Computed values

With r²SCAN, we obtain for ordered BeSe0.5S0.5 in Imma, no. 74 (remark: doubtful: it includes the strain energy of another functional's geometry) a mixing energy relative to BeSe and BeS in the P4/nmm structure of 0.647 meV/atom.